Crystal, Space group, Case, Theory, Remark, Result
tetragonal TmVO₄ (thulium vanadium oxide), "I4₁/amd, #141", hole-type charge carriers, HSE06, -, Seebeck coefficient at 600 K and a carrier concentration of 1e+18 cm⁻³ 808 uV/K; Seebeck coefficient at 600 K and a carrier concentration of 1e+19 cm⁻³ 610 uV/K; Seebeck coefficient at 600 K and a carrier concentration of 1e+20 cm⁻³ 412 uV/K; Seebeck coefficient at 600 K and a carrier concentration of 1e+21 cm⁻³ 225 uV/K
perovskite LaLuO₃, -, hole-type charge carriers, r2SCAN with spin–orbit coupling, -, Seebeck coefficient at 600 K and a carrier concentration of 1e+18 cm⁻³ 806 uV/K; Seebeck coefficient at 600 K and a carrier concentration of 1e+19 cm⁻³ 607 uV/K; Seebeck coefficient at 600 K and a carrier concentration of 1e+20 cm⁻³ 410 uV/K; Seebeck coefficient at 600 K and a carrier concentration of 1e+21 cm⁻³ 220 uV/K
rhombohedral YScN₂ (yttrium scandium nitride), "R3̄m, #166", hole-type charge carriers, r2SCAN with spin–orbit coupling, "The undoped crystal's own electrons and holes change the coefficient by 10 μV/K or more up to 10¹⁹ per cm³ at 600 K and up to 10¹⁹ at 900 K, and the second set's often at heavier doping and lower temperature too. Those values, of which some even have their sign reversed, hang on the gap, and on giving electrons and holes the same relaxation time. r2SCAN usually makes a gap too narrow. HSE06 gives these bands a gap of 0.94 eV", Seebeck coefficient at 600 K and a carrier concentration of 1e+18 cm⁻³ 52 uV/K; Seebeck coefficient at 600 K and a carrier concentration of 1e+19 cm⁻³ 380 uV/K; Seebeck coefficient at 600 K and a carrier concentration of 1e+20 cm⁻³ 217 uV/K; Seebeck coefficient at 600 K and a carrier concentration of 1e+21 cm⁻³ 76 uV/K
rhombohedral MgIn₂Se₄ (magnesium indium selenide), "R3̄m, #166", electrons in the conduction band, r2SCAN with spin–orbit coupling, "The undoped crystal's own electrons and holes change the coefficient by 10 μV/K or more up to 10¹⁸ per cm³ at 900 K, and the second set's often at heavier doping and lower temperature too. Those values hang on the gap, and on giving electrons and holes the same relaxation time. r2SCAN usually makes a gap too narrow. HSE06 gives these bands a gap of 1.17 eV", Seebeck coefficient at 600 K and a carrier concentration of 1e+18 cm⁻³ -337 uV/K; Seebeck coefficient at 600 K and a carrier concentration of 1e+19 cm⁻³ -157 uV/K; Seebeck coefficient at 600 K and a carrier concentration of 1e+20 cm⁻³ -49 uV/K
monoclinic Ca₃V₂O₈ (calcium vanadium oxide), "C2/m, #12", electrons in the conduction band, HSE06 with spin–orbit coupling, -, Seebeck coefficient at 600 K and a carrier concentration of 1e+18 cm⁻³ -742 uV/K; Seebeck coefficient at 600 K and a carrier concentration of 1e+19 cm⁻³ -544 uV/K; Seebeck coefficient at 600 K and a carrier concentration of 1e+20 cm⁻³ -347 uV/K; Seebeck coefficient at 600 K and a carrier concentration of 1e+21 cm⁻³ -160 uV/K
α-PbO2-type GeO₂, "Pbcn, #60", electrons in the conduction band, r2SCAN with spin–orbit coupling, -, Seebeck coefficient at 600 K and a carrier concentration of 1e+18 cm⁻³ -404 uV/K; Seebeck coefficient at 600 K and a carrier concentration of 1e+19 cm⁻³ -214 uV/K; Seebeck coefficient at 600 K and a carrier concentration of 1e+20 cm⁻³ -71 uV/K
SnGe3Te4, Pmn21, holes, r2SCAN with spin–orbit coupling, "The undoped crystal's own electrons and holes change the coefficient by 10 μV/K or more up to 10¹⁸ per cm³ at 600 K and up to 10¹⁹ at 900 K, and the second set's often at heavier doping and lower temperature too. Those values hang on the gap, and on giving electrons and holes the same relaxation time. r2SCAN usually makes a gap too narrow. HSE06 gives these bands a gap of 0.64 eV", Seebeck coefficient at 600 K and a carrier concentration of 1e+18 cm⁻³ 455 uV/K; Seebeck coefficient at 600 K and a carrier concentration of 1e+19 cm⁻³ 384 uV/K; Seebeck coefficient at 600 K and a carrier concentration of 1e+20 cm⁻³ 208 uV/K; Seebeck coefficient at 600 K and a carrier concentration of 1e+21 cm⁻³ 80 uV/K
Bi3InSn2Se8, C2/m, electrons, r2SCAN with spin–orbit coupling, "The undoped crystal's own electrons and holes change the coefficient by 10 μV/K or more up to 10¹⁹ per cm³ at 300 K, up to 10¹⁹ at 600 K and up to 10²⁰ at 900 K, and the second set's often at heavier doping and lower temperature too. Those values hang on the gap, and on giving electrons and holes the same relaxation time. r2SCAN usually makes a gap too narrow. HSE06 gives these bands a gap of 0.08 eV", Seebeck coefficient at 600 K and a carrier concentration of 1e+19 cm⁻³ -71 uV/K; Seebeck coefficient at 600 K and a carrier concentration of 1e+20 cm⁻³ -58 uV/K